VSn [P213] was studied in PET-OMAD-S (machine-learned potential), where its cell volume V equals 138.3 Å³ and its number of formula units Z equals 4.